Calculated properties

r2SCAN+rVV10 gives La3SbP2 (Immm) an absorption cross section per particle volume (C_abs/V) for a small sphere immersed in water, 400 to 700 nm of 11 μm²/μm³ and an absorption cross section per particle volume (C_abs/V) for a small sphere immersed in water, 700 to 1350 nm of 4.8 μm²/μm³. r²SCAN predicts that ZrTiSe (P4/nmm) has an absorption cross section per particle volume (C_abs/V) for a small sphere immersed in water, 400 to 700 nm of 15 μm²/μm³ and an absorption cross section per particle volume (C_abs/V) for a small sphere immersed in water, 700 to 1350 nm of 5.0 μm²/μm³. r²SCAN predicts that Nb₃WMo₂ (Imma) has an absorption cross section per particle volume (C_abs/V) for a small sphere immersed in water, 400 to 700 nm of 12 μm²/μm³ and an absorption cross section per particle volume (C_abs/V) for a small sphere immersed in water, 700 to 1350 nm of 3.8 μm²/μm³. r²SCAN gives Ca₂Pd₂Al (Immm) an absorption cross section per particle volume (C_abs/V) for a small sphere immersed in water, 400 to 700 nm of 35 μm²/μm³ and an absorption cross section per particle volume (C_abs/V) for a small sphere immersed in water, 700 to 1350 nm of 6.4 μm²/μm³. r²SCAN predicts that Zr₄Cu₂C (Fd3̄m) has an absorption cross section per particle volume (C_abs/V) for a small sphere immersed in water, 400 to 700 nm of 15 μm²/μm³ and an absorption cross section per particle volume (C_abs/V) for a small sphere immersed in water, 700 to 1350 nm of 6.0 μm²/μm³. r²SCAN gives Sr₂MgAu₄Ge₃ (P4̄m2) an absorption cross section per particle volume (C_abs/V) for a small sphere immersed in water, 400 to 700 nm of 20 μm²/μm³ and an absorption cross section per particle volume (C_abs/V) for a small sphere immersed in water, 700 to 1350 nm of 7.7 μm²/μm³. r²SCAN gives Sr₄Pd₃Cu (Pmm2) an absorption cross section per particle volume (C_abs/V) for a small sphere immersed in water, 400 to 700 nm of 26 μm²/μm³ and an absorption cross section per particle volume (C_abs/V) for a small sphere immersed in water, 700 to 1350 nm of 8.2 μm²/μm³. r²SCAN gives Mg₄Rh₂SnSi (P6̄m2) an absorption cross section per particle volume (C_abs/V) for a small sphere immersed in water, 400 to 700 nm of 21 μm²/μm³ and an absorption cross section per particle volume (C_abs/V) for a small sphere immersed in water, 700 to 1350 nm of 4.7 μm²/μm³. r²SCAN predicts that Sc₄As₃Te (Cmmm) has an absorption cross section per particle volume (C_abs/V) for a small sphere immersed in water, 400 to 700 nm of 11 μm²/μm³ and an absorption cross section per particle volume (C_abs/V) for a small sphere immersed in water, 700 to 1350 nm of 6.0 μm²/μm³. r²SCAN predicts that WPt (Pmma) has an absorption cross section per particle volume (C_abs/V) for a small sphere immersed in water, 400 to 700 nm of 9.1 μm²/μm³ and an absorption cross section per particle volume (C_abs/V) for a small sphere immersed in water, 700 to 1350 nm of 3.9 μm²/μm³. r²SCAN predicts that BaAuIn (P6̄2m) has an absorption cross section per particle volume (C_abs/V) for a small sphere immersed in water, 400 to 700 nm of 23 μm²/μm³ and an absorption cross section per particle volume (C_abs/V) for a small sphere immersed in water, 700 to 1350 nm of 6.1 μm²/μm³. r²SCAN predicts that Sc₈Ge₃BiTe₄ (R3̄m) has an absorption cross section per particle volume (C_abs/V) for a small sphere immersed in water, 400 to 700 nm of 14 μm²/μm³ and an absorption cross section per particle volume (C_abs/V) for a small sphere immersed in water, 700 to 1350 nm of 4.0 μm²/μm³. r²SCAN gives Y₂Pt₂Cu (Immm) an absorption cross section per particle volume (C_abs/V) for a small sphere immersed in water, 400 to 700 nm of 19 μm²/μm³ and an absorption cross section per particle volume (C_abs/V) for a small sphere immersed in water, 700 to 1350 nm of 6.0 μm²/μm³. r²SCAN gives ZrCuSi (Pnma) an absorption cross section per particle volume (C_abs/V) for a small sphere immersed in water, 400 to 700 nm of 13 μm²/μm³ and an absorption cross section per particle volume (C_abs/V) for a small sphere immersed in water, 700 to 1350 nm of 5.7 μm²/μm³. r²SCAN predicts that La₃ScNi₈ (R3m) has an absorption cross section per particle volume (C_abs/V) for a small sphere immersed in water, 400 to 700 nm of 12 μm²/μm³ and an absorption cross section per particle volume (C_abs/V) for a small sphere immersed in water, 700 to 1350 nm of 4.0 μm²/μm³. r²SCAN gives V₃CAs (Cmcm) an absorption cross section per particle volume (C_abs/V) for a small sphere immersed in water, 400 to 700 nm of 16 μm²/μm³ and an absorption cross section per particle volume (C_abs/V) for a small sphere immersed in water, 700 to 1350 nm of 4.4 μm²/μm³. r²SCAN gives YHfPt₂ (P2₁/m) an absorption cross section per particle volume (C_abs/V) for a small sphere immersed in water, 400 to 700 nm of 20 μm²/μm³ and an absorption cross section per particle volume (C_abs/V) for a small sphere immersed in water, 700 to 1350 nm of 5.2 μm²/μm³. r²SCAN gives Mg₃Zn₂Ga₃ (Cmcm) an absorption cross section per particle volume (C_abs/V) for a small sphere immersed in water, 400 to 700 nm of 7.8 μm²/μm³ and an absorption cross section per particle volume (C_abs/V) for a small sphere immersed in water, 700 to 1350 nm of 3.2 μm²/μm³. r²SCAN gives Ag₅SF₅ (C2/m) an absorption cross section per particle volume (C_abs/V) for a small sphere immersed in water, 400 to 700 nm of 23 μm²/μm³ and an absorption cross section per particle volume (C_abs/V) for a small sphere immersed in water, 700 to 1350 nm of 14 μm²/μm³. r2SCAN+rVV10 gives BaIrGeBi (P4/nmm) an absorption cross section per particle volume (C_abs/V) for a small sphere immersed in water, 400 to 700 nm of 22 μm²/μm³ and an absorption cross section per particle volume (C_abs/V) for a small sphere immersed in water, 700 to 1350 nm of 5.3 μm²/μm³. r²SCAN predicts that NbMnGa₂ (P4/mmm) has an absorption cross section per particle volume (C_abs/V) for a small sphere immersed in water, 400 to 700 nm of 14 μm²/μm³ and an absorption cross section per particle volume (C_abs/V) for a small sphere immersed in water, 700 to 1350 nm of 4.4 μm²/μm³. r²SCAN predicts that Y2AuGe3 (Fmmm) has an absorption cross section per particle volume (C_abs/V) for a small sphere immersed in water, 400 to 700 nm of 15 μm²/μm³ and an absorption cross section per particle volume (C_abs/V) for a small sphere immersed in water, 700 to 1350 nm of 4.6 μm²/μm³. r²SCAN predicts that A15 Ta₃Au has an absorption cross section per particle volume (C_abs/V) for a small sphere immersed in water, 400 to 700 nm of 12 μm²/μm³ and an absorption cross section per particle volume (C_abs/V) for a small sphere immersed in water, 700 to 1350 nm of 3.8 μm²/μm³. r²SCAN gives Fe₂Ge (I4/mmm) an absorption cross section per particle volume (C_abs/V) for a small sphere immersed in water, 400 to 700 nm of 18 μm²/μm³ and an absorption cross section per particle volume (C_abs/V) for a small sphere immersed in water, 700 to 1350 nm of 5.3 μm²/μm³. r²SCAN gives ScZrAl₂ (Pmmm) an absorption cross section per particle volume (C_abs/V) for a small sphere immersed in water, 400 to 700 nm of 16 μm²/μm³ and an absorption cross section per particle volume (C_abs/V) for a small sphere immersed in water, 700 to 1350 nm of 6.3 μm²/μm³. r²SCAN predicts that MnRhSb (F4̄3m) has an absorption cross section per particle volume (C_abs/V) for a small sphere immersed in water, 400 to 700 nm of 15 μm²/μm³ and an absorption cross section per particle volume (C_abs/V) for a small sphere immersed in water, 700 to 1350 nm of 13 μm²/μm³. r²SCAN gives LiCaAlSi₂ (I4̄m2) an absorption cross section per particle volume (C_abs/V) for a small sphere immersed in water, 400 to 700 nm of 10 μm²/μm³ and an absorption cross section per particle volume (C_abs/V) for a small sphere immersed in water, 700 to 1350 nm of 5.0 μm²/μm³. r²SCAN predicts that ordered Ba₀.₅Sr₀.₅F (R3̄m) has an absorption cross section per particle volume (C_abs/V) for a small sphere immersed in water, 400 to 700 nm of 34 μm²/μm³ and an absorption cross section per particle volume (C_abs/V) for a small sphere immersed in water, 700 to 1350 nm of 26 μm²/μm³. r²SCAN gives Ba₂Ga₂Sn₃ (C2/m) an absorption cross section per particle volume (C_abs/V) for a small sphere immersed in water, 400 to 700 nm of 13 μm²/μm³ and an absorption cross section per particle volume (C_abs/V) for a small sphere immersed in water, 700 to 1350 nm of 3.9 μm²/μm³. r²SCAN gives Sc₂WIr₅B₂ (P4/mbm) an absorption cross section per particle volume (C_abs/V) for a small sphere immersed in water, 400 to 700 nm of 11 μm²/μm³ and an absorption cross section per particle volume (C_abs/V) for a small sphere immersed in water, 700 to 1350 nm of 3.3 μm²/μm³. r²SCAN gives LaBi₂RuO₈ (Cmmm) an absorption cross section per particle volume (C_abs/V) for a small sphere immersed in water, 400 to 700 nm of 14 μm²/μm³ and an absorption cross section per particle volume (C_abs/V) for a small sphere immersed in water, 700 to 1350 nm of 15 μm²/μm³. r²SCAN gives Ba₂PtGa₇ (P4̄m2) an absorption cross section per particle volume (C_abs/V) for a small sphere immersed in water, 400 to 700 nm of 15 μm²/μm³ and an absorption cross section per particle volume (C_abs/V) for a small sphere immersed in water, 700 to 1350 nm of 5.6 μm²/μm³.